{"compound": "MoLiRbO4", "space_group": "P31c", "method": "PET-MAD-S 1.6 (machine-learned potential)", "cell volume V (Z = 2) [Å³]": 250.1}
{"compound": "AuRbI3", "space_group": "C2/m", "method": "r2SCAN", "cell volume V (Z = 4) [Å³]": 843.6, "volume per atom [Å³]": 42.18}